| Crystal | System | Theory | Interlayer binding energy E_b of the two sheets [J/m²] |
|---|---|---|---|
| GaTeSiAs | sheet, two layers, turned 180°, Te over Si | PBEsol+D3(BJ) | 0.560 |